DFT results

At the r²SCAN0 level, Na_Si in α-quartz silicon dioxide (on 1 of 9 sublattice sites) shows a calculated gap between filled and empty levels of 3.658 eV, a net spin moment of the cell of 1 μB and a largest spin moment on one atom of 0.435 μB. At the r²SCAN+D3(BJ) level, Se_Cl (site 1 of 2) in Rb₂ReFCl₅ (space group I4mm) (on 1 of 20 sublattice sites) shows a calculated gap between filled and empty levels of 0.668 eV. At the r²SCAN level, Pb_Sn in MgSnBi₂ (space group I4̄2d) (dopant: Pb, 10%) (remark: doubtful: the k-points may have missed a band edge, or a crossing of bands) shows a calculated gap between filled and empty levels of 0.017 eV. At the r²SCAN level, Se substituting for Te (site 3 of 7) in CdHg4Zn2Te7 (space group Imm2) (1 in 14) shows a calculated gap between filled and empty levels of 0.141 eV. According to r²SCANh, Cuᵢ⁰ in MgCr₂Te₄ (space group Fd3̄m) (28-atom supercell) has a calculated gap between filled and empty levels of 0.000 eV, a net spin moment of the cell of 25 μB and a largest spin moment on one atom of 3.534 μB. At the HSE06 level, Cd_Al (site 6 of 7) in InAl₇P₂As₆ (space group Pm) (on 1 of 14 sublattice sites) shows a calculated gap between filled and empty levels of 0.000 eV.